r2SCAN+rVV10 predicts that Ge48Se15S37 glass (remark: a learned potential made the glass) has a density of 3.910 g/cm^3, a modulus of elasticity in tension of 31.121 GPa, a mean coordination number (MCN) of 2.943, an average bond distance of 2.387 angstrom and an energy of formation ΔEf of -0.162 eV/atom.
r2SCAN+rVV10 with HSE06 band edges gives a Fm-3m BaO(100)/R-3m AgScO2(01-12) junction a hole barrier from BaO into AgScO2 of -0.0845 eV and an electron barrier from AgScO2 into BaO of -0.380 eV.
r2SCAN+U+rVV10 predicts that NiS2O6F2 in P-3 has a 15 component of the elastic stiffness tensor in Voigt notation of 0.1 GPa.
r2SCAN with HSE06 band edges predicts that interstitial Y in LaY7O12 in C2/c (in the growth that favours it most) (remark: further charges may be stable) has a defect formation energy at mid-gap of 0.21 eV.